Computed values

At the r2SCAN level, ZrTiCr2Ge2 (P-62m) shows a ρ_calc of 6.71 g cm⁻³, a signed distance to the hull of all other phases (positive above) of 64 meV per atom, an energy of cohesion of 4.67 eV per atom and an electronic density of states at the Fermi level N(EF) of 0.42 per eV per atom. According to PBE, Pt5Al3 (Cmmm) has a ρ_calc of 14.72 g cm⁻³, a signed distance to the hull of all other phases (positive above) of 4 meV per atom, an energy of cohesion of 5.65 eV per atom and an electronic density of states at the Fermi level N(EF) of 0.32 per eV per atom. As measured, Pt5Al3 (Pbam) has a density of 15.342 g/cm³ (X-ray). At the r2SCAN level, NdMnSiF (P4/nmm) shows a ρ_calc of 5.88 g cm⁻³, a signed distance to the hull of all other phases (positive above) of 43 meV per atom and an electronic density of states at the Fermi level N(EF) of 0.08 per eV per atom. According to r2SCAN, tetragonal Co₂Ge₂Zr (I4/mmm, tetragonal) has a ρ_calc of 8.19 g cm⁻³, an energy of cohesion of 4.99 eV per atom and an electronic density of states at the Fermi level N(EF) of 0.49 per eV per atom. At the r2SCAN level, tetragonal O₄SiTh (I4₁/a, tetragonal) shows a ρ_calc of 7.45 g cm⁻³, a signed distance to the hull of all other phases (positive above) of 44 meV per atom and an energy of cohesion of 7.24 eV per atom. Experiment gives O4SiTh (thorite, I41/amd) a density of 6.696 g/cm³ (X-ray). At the rev-vdW-DF2 level, rhombohedral AsTe₂Zr₂ (R-3m, rhombohedral) shows a ρ_calc of 6.62 g cm⁻³, a signed distance to the hull of all other phases (positive above) of -24 meV per atom and an electronic density of states at the Fermi level N(EF) of 0.40 per eV per atom. According to r2SCAN, cubic B₆Ni₂₀Si₃ (Fm-3m, cubic) has a ρ_calc of 7.98 g cm⁻³, a signed distance to the hull of all other phases (positive above) of 26 meV per atom, an energy of cohesion of 5.30 eV per atom and an electronic density of states at the Fermi level N(EF) of 0.58 per eV per atom. According to r2SCAN, triclinic SbSe₂Tl (P-1, triclinic) has a ρ_calc of 6.74 g cm⁻³ and an energy of cohesion of 2.81 eV per atom. According to r2SCAN, Na3As (Fm-3m) has a ρ_calc of 2.70 g cm⁻³, a signed distance to the hull of all other phases (positive above) of 43 meV per atom and an energy of cohesion of 2.03 eV per atom. Experimentally, Na3As (P63/mmc) has a density of 2.36 g/cm³. At the r2SCAN level, cubic Ba₂O₆TaTl (Fm-3m, cubic) shows a ρ_calc of 8.38 g cm⁻³, a signed distance to the hull of all other phases (positive above) of -35 meV per atom and an energy of cohesion of 5.79 eV per atom. According to r²SCAN+rVV10, orthorhombic InLiNa₂P₂ (Ibam, orthorhombic) has a ρ_calc of 3.04 g cm⁻³ and an energy of cohesion of 2.85 eV per atom. According to r²SCAN+D4, monoclinic BrClSi (P2₁/m, monoclinic) has a ρ_calc of 2.61 g cm⁻³ and a signed distance to the hull of all other phases (positive above) of 60 meV per atom. At the r²SCAN+rVV10 level, NaLi2Ni2N2 (Cmmm) shows a ρ_calc of 3.46 g cm⁻³, a signed distance to the hull of all other phases (positive above) of 20 meV per atom, an energy of cohesion of 3.70 eV per atom and an electronic density of states at the Fermi level N(EF) of 0.30 per eV per atom. According to r2SCAN, ThPtGe (I41md) (no spin) has a ρ_calc of 12.51 g cm⁻³, an energy of cohesion of 6.34 eV per atom and an electronic density of states at the Fermi level N(EF) of 0.671 per eV per atom. At the optB86b-vdW level, MoReO2Br4 (Cm) shows a ρ_calc of 6.19 g cm⁻³ and an electronic density of states at the Fermi level N(EF) of 0.341 per eV per atom. According to r2SCAN, Os2Al2Si (I4/mmm) has a ρ_calc of 11.58 g cm⁻³, an energy of cohesion of 6.08 eV per atom and an electronic density of states at the Fermi level N(EF) of 0.04 per eV per atom. According to vdW-DF3-opt2, orthorhombic GaIO (Pca2₁, orthorhombic) has a ρ_calc of 4.90 g cm⁻³ and a signed distance to the hull of all other phases (positive above) of 34 meV per atom. According to r2SCAN, cubic Co₆IrPd (Fm-3m, cubic) has a ρ_calc of 11.24 g cm⁻³, an energy of cohesion of 4.93 eV per atom and an electronic density of states at the Fermi level N(EF) of 0.68 per eV per atom. At the r²SCAN+U level, monoclinic Cs₄NiO₅ (Cm, monoclinic) shows a ρ_calc of 4.42 g cm⁻³, a signed distance to the hull of all other phases (positive above) of 83 meV per atom and an electronic density of states at the Fermi level N(EF) of 0.43 per eV per atom. According to r2SCAN, tetragonal La₄Pb₂Ru (I-42d, tetragonal) has a ρ_calc of 7.96 g cm⁻³, a signed distance to the hull of all other phases (positive above) of 123 meV per atom, an energy of cohesion of 4.51 eV per atom and an electronic density of states at the Fermi level N(EF) of 0.90 per eV per atom. According to r²SCAN+rVV10, monoclinic S₄W (Cm, monoclinic) has a ρ_calc of 5.00 g cm⁻³, a signed distance to the hull of all other phases (positive above) of 47 meV per atom and an energy of cohesion of 4.64 eV per atom. According to r²SCAN+rVV10, orthorhombic Be₂F₇K₃ (P2₁2₁2, orthorhombic) (treated as non-magnetic) has a ρ_calc of 2.52 g cm⁻³ and an energy of cohesion of 4.73 eV per atom. At the r2SCAN level, CaCd(CO3)2 (R-3) shows a ρ_calc of 3.81 g cm⁻³, a signed distance to the hull of all other phases (positive above) of 0 meV per atom and an energy of cohesion of 5.51 eV per atom. At the r²SCAN+U level, MoReO6 (P4/nmm) shows a ρ_calc of 5.82 g cm⁻³, a signed distance to the hull of all other phases (positive above) of 20 meV per atom and an electronic density of states at the Fermi level N(EF) of 0.18 per eV per atom.